Calculated properties

With r²SCAN, we obtain for PtPbTeO$_{6}$ (P$\bar{3}$1c) a d$_{NN}$(Te–O) of 1.95 angstrom, a d$_{NN}$(Pt–O) of 2.02 angstrom and a d$_{NN}$(Pb–O) of 2.54 angstrom.

With r²SCAN, we obtain for Cr$_{3}$Y$_{2}$S$_{12}$ (P$\bar{1}$) a shear modulus of 28 GPa and a Young's modulus E of 71 GPa.

With r²SCAN, we obtain for W on InGaAs$_{2}$(110) an interface energy per unit area of 1.91 J/m².

With r²SCAN, we obtain for the (101) surface of DyOs2Si2 (I4/mmm) (ending in Dy over Os and, on the other side, ending in Os over Si) a mean specific surface energy of 2.63 J/m² and a mean tensile surface stress averaged over in-plane directions of 1.2 N/m.

With r2SCAN+U shifted to the HSE06 gap, we obtain for V$_{3}$MgO$_{6}$ (P1) a refractive index extrapolated to infinite wavelength of 2.43, a high-frequency dielectric constant of 5.91, a refractive index at 589 nm of 2.95, a Δn (long-wavelength limit) of 0.543, an optical birefringence at 589 nm of 1.000 and an energy at which direct absorption first reaches 1 per micrometre of 1.96 eV.

With r2SCAN+U, we obtain for V$_{3}$NbMn$_{2}$O$_{12}$ (C2/m) a cell volume per atom of 11.7 A^3/atom.

Calculations on NaAuTe2 (P21/c) with r2SCAN+rVV10 yield a number of electrons in occupied 5d states per Au atom of 9.6, a mean energy of the filled gold 5d states measured from the valence band edge of -4.43 eV, a number of electrons in occupied 5s states per Te atom of 1.9, a mean energy of the filled tellurium 5s states measured from the valence band edge of -10.86 eV, a number of electrons in occupied 5p states per Te atom of 4.6 and a mean energy of the filled tellurium 5p states measured from the valence band edge of -2.11 eV.

Calculations on AlCuP$_{2}$S$_{6}$ (R3) with r2SCAN+rVV10 and r2SCAN yield a wavenumber of the most intense Raman band of 365 cm-1, a strongest Raman peak area as % of total spectral area of 34, an absolute Raman efficiency of the dominant peak of 2600 ×10⁻⁹ per cm per sr, a sum of the scattering efficiencies of all Raman lines of 7700 ×10⁻⁹ per cm per sr and an orientationally averaged clamped-ion permittivity of 6.26.

Calculations on a TaTi/Al$_{2}$O$_{3}$ gate stack with r²SCAN (remark: a learned potential made the glass) yield a work function of the metal surface exposed by separating the interface of 3.56 eV and an ideal work of separation with unrelaxed surfaces of 3.44 J/m².

With r2SCAN+rVV10, we obtain for Pnma GeSe(100) on Fm-3m HfO2(110) an ideal work of separation (W$_{sep}$) of 0.752 J/m², a shortest nearest-neighbour distance across the interface of 1.90 angstrom and an interface dipole of 1.06 eV.

Calculations on Pu$_{3}$SrBa$_{4}$O$_{12}$ (C2/m) with r2SCAN+U yield a d$_{NN}$(Pu–O) of 2.03 angstrom, a d$_{NN}$(Sr–O) of 2.39 angstrom and a d$_{NN}$(Ba–O) of 2.79 angstrom.

Calculations on Y3AuAl3Ge2 (P-62m) with r²SCAN yield an EFG V$_{zz}$ (Y) of 1.26 ×10²¹ V/m², an EFG V$_{zz}$ (Al) of -0.81 ×10²¹ V/m², a η$_{Q}$(Al) of 0.87, a magnitude of the Al quadrupole coupling constant of 2.86 MHz and an Al NQR frequency ν$_{NQR}$ (highest line) of 0.773 MHz.

With HSE, we obtain for a random solid solution of B$_{0.967}$In$_{0.033}$P (P6$_{3}$mc) a calculated E$_{gap}$ with SO coupling of 1.71 eV, a calculated min. direct E$_{g}$ (sampled k-points) of 4.20 eV and a calculated bowing parameter b of the energy gap of 1.28 eV.

With r²SCAN, we obtain for K2Ca(CO3)2 (R-3m) a phonon contribution to the Helmholtz free energy (T = 50 K) of 90 meV atom⁻¹, a phonon contribution to the Helmholtz free energy (T = 100 K) of 88 meV atom⁻¹, a phonon contribution to the Helmholtz free energy (T = 200 K) of 77 meV atom⁻¹, a phonon contribution to the Helmholtz free energy (T = 298 K) of 58 meV atom⁻¹, a phonon contribution to the Helmholtz free energy (T = 600 K) of -31 meV atom⁻¹ and a phonon contribution to the Helmholtz free energy (T = 1000 K) of -201 meV atom⁻¹.

With r²SCAN, we obtain for Rh$_{4}$HfScSi$_{2}$ (Amm2) a number of electrons in occupied 3d states per Sc atom of 1.8, an occupied Sc 3d band centre relative to E$_{F}$ of -2.51 eV, a number of electrons in occupied 5d states per Hf atom of 2.9, an occupied Hf 5d band centre relative to E$_{F}$ of -3.08 eV, a number of electrons in occupied 4d states per Rh atom of 8.4 and an occupied Rh 4d band centre relative to E$_{F}$ of -3.05 eV.

With r²SCAN, we obtain for Pt$_{3}$Rh$_{4}$ (Imm2) an elastic constant C$_{44}$ of 147 GPa, an elastic constant C$_{55}$ of 93.1 GPa and an elastic constant C$_{66}$ of 150 GPa.

With r²SCAN, we obtain for Au$_{2}$Mg$_{4}$Y (P4$_{2}$/mnm) (remark: metallic, and in good metals electrons carry most of the heat) a B/G ratio of 3.37, a longitudinal wave velocity of 3.57 km/s, a transverse sound velocity of 1.65 km/s, an average acoustic velocity of 1.85 km/s, a θ$_{Debye}$ of 199 K and a theoretical minimum κ$_{L}$ of 0.49 W/mK.

With r²SCAN, we obtain for the (11-20) surface of AgIrF6 (R-3) (ending in F over F, from the bulk band edges) a surface electron affinity of 7.21 eV.

Calculations on the (11-20) surface of K6AsBi (P-6m2) (5.9 Å film) with WC (remark: doubtful: it includes the strain energy of another functional's geometry) yield an E$_{surf}$ of 0.24 J/m².

With r²SCAN, we obtain for Au$_{3}$Mg$_{2}$Sc (P4/mmm) a Sc-3d N(E$_{F}$) per eV per Sc atom of 0.83 and an Au-5d N(E$_{F}$) per eV per Au atom of 0.063.

With HSE06+SOC, we obtain for electrons as charge carriers in BeAg2GeS4 (I-4, tetragonal) a S (900 K, doping 1e+18 cm⁻³) of -508 uV/K, a S (900 K, doping 1e+19 cm⁻³) of -318 uV/K, a S (900 K, doping 1e+20 cm⁻³) of -174 uV/K and a S (900 K, doping 1e+21 cm⁻³) of -84 uV/K.

Calculations on Cu2Au2Sn (P4/mbm) with r²SCAN yield a minimum Cu–Cu interatomic distance of 2.64 angstrom, a d$_{NN}$(Cu–Au) of 2.65 angstrom and a d$_{NN}$(Cu–Sn) of 2.71 angstrom.

With r²SCAN, we obtain for barium diazenide (P4$_{2}$/mnm) a calculated minimum direct band gap of 0.36 eV.

With r²SCAN, we obtain for iodine incorporated on the selenium sublattice (next to 6 Pb) in Sn$_{2}$Pb$_{3}$S$_{3}$Se$_{2}$ (Cm) (1 in every 6 substituted) a substitutional energy of 0.70 eV.